r²SCAN+U predicts that monoclinic FeAsO4 (P21/c) (at 600 K) has a frequency ω at which the normalized cumulative κ_L of 100 nm grains reaches 50% of 65 cm-1 and a frequency ω at which the normalized cumulative κ_L of 100 nm grains reaches 90% of 233 cm-1.
r²SCAN+rVV10 predicts that KCuZrTeSe2 (Cmcm) has a ⟨q_Bader⟩(K) of 0.81 e, a ⟨q_Bader⟩(Cu) of 0.23 e, a ⟨q_Bader⟩(Zr) of 1.96 e, a ⟨q_Bader⟩(Te) of -0.85 e and a ⟨q_Bader⟩(Se) of -1.07 e.
DFT (r2SCAN) predicts that a neutral Ca monovacancy in alpha-calcium difluoride (at the Ca-rich extreme) has a formation energy E_f of 15.10 eV.
DFT (r2SCAN) gives HfIrPdZn (F-43m) a V/N of 15.8 Å3/atom.
DFT (r2SCAN) gives orthorhombic Fe3CoNi2 (Cmmm) a net magnetization of 2.06 T and a spin polarization ratio at the Fermi level of -64 %.
DFT (r2SCAN) predicts that cubic PaPd2Sn (331) (Fm-3m) has a surface formation energy of 1.30 J/m^2.
DFT (r2SCAN) predicts that Y2NiZn5 (Cmcm) has a 4d-projected electron count per Y site in the occupied bands of 2.6, an occupied Y 4d band center relative to the Fermi level of -2.05 eV, a 3d-projected electron count per Ni site in the occupied bands of 9.0, an occupied Ni 3d band center relative to the Fermi level of -1.57 eV, a 3d-projected electron count per Zn site in the occupied bands of 10 and an occupied Zn 3d band center relative to the Fermi level of -7.43 eV.
r²SCAN+rVV10 predicts that triclinic C7H7NO5U (001) (P-1) (terminated by 2 H, with H beneath) has a surface formation energy of 0.11 J/m^2.
DFT (r2SCAN) predicts that hexagonal YSc6Mg (P-6m2) has a bare conduction-electron plasma energy E_p of 2.08 eV, a lowest bare plasma energy over all polarisations of 1.65 eV, an energy of the lowest plasmon mode of 12.04 eV, a −Re(ε)/Im(ε) at a wavelength of 633 nm of 0.09, a solar absorptance α_s (opaque) of 43 % and a visible transmittance T_vis at a film thickness of 10 nm of 26 %.
r²SCAN+rVV10 predicts that C11H11NO5Zn (P-1) has a 11 component of the elastic stiffness tensor in Voigt notation of 28.7 GPa, a 12 component of the elastic stiffness tensor in Voigt notation of 28.1 GPa, a 13 component of the elastic stiffness tensor in Voigt notation of 11.3 GPa, a 22 component of the elastic stiffness tensor in Voigt notation of 52.3 GPa, a 23 component of the elastic stiffness tensor in Voigt notation of 7.3 GPa and a 33 component of the elastic stiffness tensor in Voigt notation of 22.1 GPa.
r²SCAN with spin–orbit coupling predicts that positive charge carriers (holes) in tetragonal In2GaAs3 (I-4m2) (remark: The undoped crystal's own electrons and holes change the coefficient by 10 μV/K or more up to 10¹⁹ per cm³ at 600 K and up to 10¹⁹ at 900 K, and the second set's often at heavier doping and lower temperature too. Those values, of which some even have their sign reversed, hang on the gap, and on giving electrons and holes the same relaxation time. r2SCAN usually makes a gap too narrow. HSE06 gives these bands a gap of 0.49 eV) has a peak thermoelectric power factor per relaxation time at 300 K of 7.9 ×10¹⁰ W/(m K² s), a peak thermoelectric power factor per relaxation time at 600 K of 27 ×10¹⁰ W/(m K² s) and a peak thermoelectric power factor per relaxation time at 900 K of 50 ×10¹⁰ W/(m K² s).
DFT (r2SCAN) gives YAg4Al8 (I4/mmm) a L* value of 85, an a* value of 0.00, a b* (CIELAB color) of -2 and a chroma in the CIE L*a*b* colour space of 2.
DFT (r2SCAN) predicts that CsAu(NH3) (C2/c) has a 46 component of the elastic stiffness tensor in Voigt notation of 0.3 GPa.
r²SCAN+rVV10 gives monoclinic CuGaTeSe (Cc) (T/K = 300) a lattice thermal conductivity κ_L of 8.8 W m⁻¹ K⁻¹, a κ_lat without phonon-isotope scattering of 9.0 W m⁻¹ K⁻¹, a lattice thermal conductivity at a grain size of 100 nm of 4.0 W m⁻¹ K⁻¹, a lattice thermal diffusivity α_L of 5.4 mm²/s, a heat capacity at constant volume (C_v) of 1.64 MJ/(m³ K) and a heat-capacity-weighted relative anharmonic linewidth (% of phonon frequency) of 1.4.
DFT (r2SCAN) predicts that rhombohedral NaSn2(AsO4)3 (R-3c) has a shear modulus G of 46.3 GPa, an E-modulus of 120 GPa, a Poisson ratio (ν) of 0.30, a calculated density of 4.22 g/cm^3, an inverse volume compressibility of 95.7 GPa and a universal anisotropy index A^U of 0.27.
DFT (r2SCAN) predicts that a Pb substitutional on Ti in ilmenite nickel titanium oxide (R-3) (on 1 of 8 sublattice sites) (remark: not the ground state) has a calculated widest band gap in the vicinity of the Fermi level of 1.951 eV and a calculated energy of the lowest unoccupied state relative to the highest occupied state of 1.951 eV.
r²SCAN+U+rVV10 predicts that trigonal SnVCl6 (P-31c) has a ⟨q_Bader⟩(Sn) of 2.08 e, a ⟨q_Bader⟩(V) of 1.49 e and a ⟨q_Bader⟩(Cl) of -0.59 e.
DFT (LDA) gives orthorhombic TiNb2Mo3 (010) (Cmm2) (thickness t = 6.8 Å) (remark: doubtful: it includes the strain energy of another functional's geometry) a surface formation energy of 2.96 J/m^2.
r²SCAN with HSE06 band edges predicts that crystalline Zr3MoN4 on amorphous ZrO2 with 4.5 O/nm² between them (remark: a learned potential made the glass; doubtful) has a p-type Schottky barrier height of 3.583 eV.
DFT (r2SCAN) gives monoclinic Ca3Au (P21/m) a visible transmittance T_vis at a film thickness of 10 nm of 51 %, a hyperbolic window width of 0.00 eV and a mean interband ε″ (800–2500 nm) of 30.
DFT (r2SCAN) gives cubic KAg3F4 (Pm-3n) an energy separation ΔE to the next valence band of 0.00 eV.
DFT (r2SCAN) predicts that CuPt-ordered InGaP2 (R3m) has a bandgap temperature coefficient dE_g/dT at 300 K of -0.35 meV/K, an energy gap shift due to zero-point motion of -72 meV, an E_g(300 K) − E_g(static lattice) of -140 meV, a thermal shift of the energy gap on going from 0 to 300 K of -68 meV and an average electronic contribution to the dielectric constant of 9.70.
DFT (r2SCAN) gives Y2V4Zn3N3 (C2/c) a calculated band gap E_g of 0.00 eV.
r²SCAN+rVV10 with HSE06 band edges predicts that N on O's site in C12H10MgO5S (C2/c) (site 8f at 0.02 0.24 0.97, in equilibrium with the phases into which the crystal would decompose) has a formation energy with the Fermi level at midgap of 2.71 eV.
r²SCAN+U gives rhombohedral MnGe(BO3)2 (10-14) (R-3) (O-terminated, with O and B beneath, from the bulk band edges) an E_vac − E_VBM of 7.12 eV.
HSE06 with spin–orbit coupling gives free carriers (electrons) in triclinic BaNpO4(OH)·H2O (P-1) (remark: The electrons are so heavy that they may hop rather than move in bands, which the calculation assumes) a Seebeck coefficient (1e+18 cm⁻³ doping, 900 K) of -820 uV/K, a Seebeck coefficient (1e+19 cm⁻³ doping, 900 K) of -622 uV/K, a Seebeck coefficient (1e+20 cm⁻³ doping, 900 K) of -423 uV/K and a Seebeck coefficient (1e+21 cm⁻³ doping, 900 K) of -222 uV/K.
DFT (r2SCAN) predicts that tetragonal Hf2Au (I4/mmm) has an imaginary part of the interband dielectric function at 0.5 eV of 33, an imaginary part of the interband dielectric function at 0.75 eV of 39, an imaginary part of the interband dielectric function at 1 eV of 35, an imaginary part of the interband dielectric function at 1.25 eV of 25, an imaginary part of the interband dielectric function at 1.5 eV of 24 and an imaginary part of the interband dielectric function at 2 eV of 20.
DFT-PBEsol gives tetragonal Na3WO4 (I-42m) a V/N of 15.5 Å3/atom.
RPA@r²SCAN gives cubic MgY2Ag (Fm-3m) an E_form of -0.17 eV atom⁻¹.
r²SCAN and r²SCAN+rVV10 predicts that tetragonal Al2GeTe (I-42d) has an ε_inf of 10.0, a lattice contribution to the static dielectric constant of 2.29, a refractive index of 3.17, a Δn of 0.029, a reflectance R (hν < E_g) of 0.271 and an electronic polarizability of 19.0 Å³ per formula unit.
DFT (r2SCAN) predicts that HfCuAg (P4/nmm) has an imaginary part of the interband dielectric function at 3 eV of 11 and an imaginary part of the interband dielectric function at 5 eV of 11.
DFT (r2SCAN) predicts that orthorhombic TlAuSe (Cmcm) has an E_form of -0.30 eV atom⁻¹.